Simulation summary

## monoclinic C5H8N2 [P2_1/c]
r2SCAN+rVV10 results
mean net atomic charge of C from Bader analysis: 0.41 e
mean net atomic charge of H from Bader analysis: 0.07 e
mean net atomic charge of N from Bader analysis: -1.30 e

## Co2WAl [P4/mmm]
r2SCAN results
mean net atomic charge of Co from Bader analysis: -1.17 e
mean net atomic charge of W from Bader analysis: 0.44 e
mean net atomic charge of Al from Bader analysis: 1.90 e

## monoclinic Ga4La3Rh2 [C2/m]
r2SCAN results
mean net atomic charge of La from Bader analysis: 1.36 e
mean net atomic charge of Rh from Bader analysis: -1.08 e
mean net atomic charge of Ga from Bader analysis: -0.48 e

## tetragonal AuTa2 [I4/mmm]
r2SCAN results
mean net atomic charge of Ta from Bader analysis: 0.49 e
mean net atomic charge of Au from Bader analysis: -0.98 e

## monoclinic Al2MgO4 [Cm]
r2SCAN results
mean net atomic charge of Mg from Bader analysis: 1.75 e
mean net atomic charge of Al from Bader analysis: 2.58 e
mean net atomic charge of O from Bader analysis: -1.73 e

## monoclinic PtScSi3 [P2/m]
r2SCAN results
mean net atomic charge of Sc from Bader analysis: 1.63 e
mean net atomic charge of Pt from Bader analysis: -2.45 e
mean net atomic charge of Si from Bader analysis: 0.27 e

## hexagonal CmCl3 [P6_3/m]
r2SCAN results
mean net Bader charge per curium atom: 2.09 e
mean net atomic charge of Cl from Bader analysis: -0.70 e

## orthorhombic AlHfMn [Amm2]
r2SCAN results
mean net atomic charge of Hf from Bader analysis: 1.08 e
mean net atomic charge of Mn from Bader analysis: -0.87 e
mean net atomic charge of Al from Bader analysis: -0.21 e

## SrInAlS4 [Cmcm]
r2SCAN+rVV10 results
mean net atomic charge of Sr from Bader analysis: 1.55 e
mean net atomic charge of In from Bader analysis: 1.39 e
mean net atomic charge of Al from Bader analysis: 2.35 e
mean net atomic charge of S from Bader analysis: -1.32 e

## orthorhombic Cd2MgSe3 [Imm2]
r2SCAN+rVV10 results
mean net atomic charge of Mg from Bader analysis: 1.65 e
mean net atomic charge of Cd from Bader analysis: 0.81 e
mean net atomic charge of Se from Bader analysis: -1.09 e

## Zr2CS [R3m]
r2SCAN results
mean net atomic charge of Zr from Bader analysis: 1.77 e
mean net atomic charge of C from Bader analysis: -2.17 e
mean net atomic charge of S from Bader analysis: -1.37 e

## monoclinic Ce2Rb3S6Sc [C2/m]
r2SCAN+rVV10 results
mean net atomic charge of Rb from Bader analysis: 0.80 e
mean net atomic charge of Ce from Bader analysis: 1.88 e
mean net atomic charge of Sc from Bader analysis: 1.91 e
mean net atomic charge of S from Bader analysis: -1.34 e

## monoclinic CrGa2MoO6 [C2/c]
r2SCAN+U results
mean net atomic charge of Ga from Bader analysis: 1.94 e
mean net atomic charge of Cr from Bader analysis: 1.88 e
mean net atomic charge of Mo from Bader analysis: 2.00 e
mean net atomic charge of O from Bader analysis: -1.30 e

## Ru(CO)3(BF4)2·3H2O [R-3]
r2SCAN+rVV10 results
mean net atomic charge of Ru from Bader analysis: 1.32 e
mean net atomic charge of H from Bader analysis: 0.66 e
mean net atomic charge of B from Bader analysis: 2.52 e
mean net atomic charge of C from Bader analysis: 1.14 e
mean net atomic charge of O from Bader analysis: -1.15 e
mean net atomic charge of F from Bader analysis: -0.86 e

## trigonal CsKO3Po [P-3m1]
r2SCAN results
mean net atomic charge of Cs from Bader analysis: 0.84 e
mean net atomic charge of K from Bader analysis: 0.86 e
mean net atomic charge of Po from Bader analysis: 1.95 e
mean net atomic charge of O from Bader analysis: -1.22 e

## orthorhombic CsH5Si [Imma]
r2SCAN results
mean net atomic charge of Cs from Bader analysis: 0.85 e
mean net atomic charge of Si from Bader analysis: 2.70 e
mean net atomic charge of H from Bader analysis: -0.71 e

## Sc12Fe6Al [Im-3]
r2SCAN results
mean net atomic charge of Sc from Bader analysis: 1.19 e
mean net atomic charge of Fe from Bader analysis: -1.89 e
mean net atomic charge of Al from Bader analysis: -2.93 e

## Ni7SbP2 [I4/mmm]
r2SCAN results
mean net atomic charge of Ni from Bader analysis: 0.08 e
mean net atomic charge of Sb from Bader analysis: 0.25 e
mean net atomic charge of P from Bader analysis: -0.39 e

## tetragonal AgAl8Y2 [P4/mmm]
r2SCAN results
mean net atomic charge of Y from Bader analysis: 1.27 e
mean net atomic charge of Ag from Bader analysis: -2.75 e
mean net atomic charge of Al from Bader analysis: 0.03 e

## triclinic Br5Hg5Sb2 [P-1]
r2SCAN+rVV10 results
mean net atomic charge of Hg from Bader analysis: 0.21 e
mean net atomic charge of Sb from Bader analysis: 0.75 e
mean net atomic charge of Br from Bader analysis: -0.51 e

## orthorhombic IrPSe [Pca2_1]
r2SCAN results
mean net atomic charge of Ir from Bader analysis: 0.04 e
mean net atomic charge of P from Bader analysis: 0.21 e
mean net atomic charge of Se from Bader analysis: -0.25 e

## monoclinic ordered SrSn0.5Ge0.5 [P2_1/m]
r2SCAN results
mean net atomic charge of Sr from Bader analysis: 1.32 e
mean net atomic charge of Sn from Bader analysis: -1.21 e
mean net atomic charge of Ge from Bader analysis: -1.44 e

## orthorhombic CuHfMnSe4 [Imma]
r2SCAN results
mean net atomic charge of Cu from Bader analysis: 0.50 e
mean net atomic charge of Mn from Bader analysis: 1.20 e
mean net atomic charge of Hf from Bader analysis: 2.09 e
mean net atomic charge of Se from Bader analysis: -0.95 e

## rhombohedral BiCa2HfO6 [R3]
r2SCAN results
mean net atomic charge of Ca from Bader analysis: 1.60 e
mean net atomic charge of Bi from Bader analysis: 2.17 e
mean net atomic charge of Hf from Bader analysis: 2.67 e
mean net atomic charge of O from Bader analysis: -1.34 e

## monoclinic C16H10AgClN2O4 [Pc]
r2SCAN+rVV10 results
mean net atomic charge of Ag from Bader analysis: 0.68 e
mean net atomic charge of C from Bader analysis: 0.12 e
mean net atomic charge of O from Bader analysis: -1.04 e
mean net atomic charge of N from Bader analysis: -1.28 e
mean net atomic charge of H from Bader analysis: 0.09 e
mean net atomic charge of Cl from Bader analysis: 3.25 e

## tetragonal Au4Mg5Sn [P4/mmm]
r2SCAN results
mean net atomic charge of Mg from Bader analysis: 1.60 e
mean net atomic charge of Au from Bader analysis: -1.72 e
mean net atomic charge of Sn from Bader analysis: -1.13 e

## tetragonal CLa2RuZn [P4/mmm]
r2SCAN results
mean net atomic charge of La from Bader analysis: 1.45 e
mean net atomic charge of Ru from Bader analysis: -0.58 e
mean net atomic charge of Zn from Bader analysis: -0.90 e
mean net atomic charge of C from Bader analysis: -1.43 e

## monoclinic C8H16O6S4Sn [C2/c]
r2SCAN+rVV10 results
mean net atomic charge of Sn from Bader analysis: 2.22 e
mean net atomic charge of H from Bader analysis: 0.11 e
mean net atomic charge of C from Bader analysis: 0.29 e
mean net atomic charge of O from Bader analysis: -1.27 e
mean net atomic charge of S from Bader analysis: 0.34 e

## Rh2NiSb [I4/mmm]
r2SCAN results
mean net atomic charge of Rh from Bader analysis: -0.42 e
mean net atomic charge of Ni from Bader analysis: 0.21 e
mean net atomic charge of Sb from Bader analysis: 0.62 e

## tetragonal AsGe2La4 [I-42d]
r2SCAN results
mean net atomic charge of La from Bader analysis: 1.38 e
mean net atomic charge of Ge from Bader analysis: -1.88 e
mean net atomic charge of As from Bader analysis: -1.77 e

## hexagonal Cr3Ge2Hf [P6_3/mmc]
r2SCAN results
mean net atomic charge of Hf from Bader analysis: 1.55 e
mean net atomic charge of Cr from Bader analysis: 0.34 e
mean net atomic charge of Ge from Bader analysis: -1.28 e

## monoclinic Br6In3NaRb2 [C2/m]
r2SCAN+rVV10 results
mean net atomic charge of Rb from Bader analysis: 0.83 e
mean net atomic charge of Na from Bader analysis: 0.88 e
mean net atomic charge of In from Bader analysis: 0.71 e
mean net atomic charge of Br from Bader analysis: -0.78 e